Computed values

| compound | space group | functional | result |
|---|---|---|---|
| BaMg2Zn2Sn2 | No. 166 | r²SCAN | Sn 5p electron count per atom (filled states) 4.1; centroid of the occupied Sn 5p PDOS (EF = 0) -2.47 eV |
| SmMn4Al8 | No. 139 | r²SCAN | Sm 5d electron count per atom (filled states) 2.5; centroid of the occupied Sm 5d PDOS (EF = 0) -2.50 eV; Mn 3d electron count per atom (filled states) 5.8; centroid of the occupied Mn 3d PDOS (EF = 0) -2.42 eV; Al 3p electron count per atom (filled states) 2.3; centroid of the occupied Al 3p PDOS (EF = 0) -3.59 eV |